* MgB4N4 (No. 164): DFT-PBE net moment per formula unit 0.00 μB
* FeAl8Mo7O24 (Pm): r²SCAN+U (remark: the magnetic order is undecided) net moment per formula unit 8.0 μB
* Mo2ReS6 (P3m1): PBE+D3(BJ) (remark: another spin order may be lower) net moment per formula unit 0.50 μB
* K2OsSnH6 (Fm-3m): DFT (r2SCAN) net moment per formula unit 0.00 μB